First-principles data

Calculations on a (100)-oriented SrCaMgAsSb surface (Cmc2₁) (9.0 Å thin film) with hybrid DFT (HSE06) yield an E_surf of 0.85 J/m^2.